r²SCAN run on Zn2Ag2Ca (I4/mmm, no. 139), (100) face, 8.3 Å film finished: workfunction = 3.70 eV
r²SCAN run on AlB2-type HoB2, (10-10) face, outermost layer half a layer of Ho, subsurface B finished: workfunction = 2.49 eV
r²SCAN run on Y2MgSi2 (P4/mbm), (100) surface, ending in half a plane of Mg over Si finished: workfunction = 3.86 eV
r²SCAN run on Sn2SrTe3 (C2/m, no. 12), (010) face, 6.8 Å film finished: workfunction = 4.98 eV
r²SCAN run on L12 InZr3, (100) face, outermost layer 2 Zr, subsurface ZrIn finished: workfunction = 3.92 eV
HSE run on Ta8W (I4/mmm), (100) surface, 14.7 Å film finished: workfunction = 3.77 eV
r²SCAN run on Au4PtSc5 (P4/mmm, no. 123), (101) face, 6.6 Å film finished: workfunction = 3.44 eV
r²SCAN run on Y4PdAg2Ga (R-3m), (10-11) surface, ending in half a plane of Pd over Y finished: workfunction = 3.10 eV
HISS run on Cu2NiCo (P-6m2, no. 187), (11-20) face, 4.9 Å film finished: workfunction = 4.28 eV
r²SCAN run on Sn3Zr5S (P63/mcm, no. 193), (0001) face, outermost layer Zr3Sn3, subsurface Zr2S finished: workfunction = 3.91 eV
r²SCAN run on Mo3W2V2 (C2/m, no. 12), (001) face, outermost layer Mo, subsurface V finished: workfunction = 3.38 eV
r²SCAN run on Hf2S3, slab cut parallel to the (010) plane, about 11 Å thick, with O for the outermost S finished: workfunction = 3.10 eV
HSE run on Sn2Ca2AsP, slab cut parallel to the (110) plane, about 12 Å thick, with Sr for the outermost Ca finished: workfunction = 3.67 eV
r²SCAN run on HfN (R-3m), (01-12) surface finished: workfunction = 3.67 eV; vs observed: HfN (Fm-3m): work function 3.7 eV
r²SCAN run on perovskite NiLiH3, (111) face, outermost layer half a layer of Ni, subsurface LiH3 finished: workfunction = 4.02 eV
r²SCAN run on AuNdSb (P63/mmc, no. 194), (0001) face, outermost layer Au, subsurface Sb finished: workfunction = 5.47 eV
GGA-PBEsol run on Y3Pt2Ni, (110) film, about 12 Å thick ({110} on the underlying cubic axes), with Ir for the outermost Pt finished: workfunction = 3.40 eV
r²SCAN run on Ga2Pd2La (P4/nmm, no. 129), (001) face, outermost layer La, subsurface Pd finished: workfunction = 2.22 eV
r²SCAN run on Ga3Fe (P42/mnm, no. 136), (100) face, outermost layer half a layer of Ga, subsurface FeGa2 finished: workfunction = 4.32 eV
r²SCAN run on Ta3Mo4Re2Fe (P4/mmm), (105) surface finished: workfunction = 4.71 eV
r²SCAN run on WScSi (P-62m, no. 189), (10-12) face finished: workfunction = 3.62 eV
RPBE run on Dy2Ir3Ga9 (Cmcm), (310) surface finished: workfunction = 3.50 eV
HSEsol run on Cu3Ni7 (C2/m, no. 12), (100) face, 12.3 Å film (remark: doubtful) finished: workfunction = 4.23 eV
r²SCAN run on Ta4C3N (Pm-3m, no. 221), (210) face, outermost layer Ta2CN, subsurface Ta2C2 finished: workfunction = 3.55 eV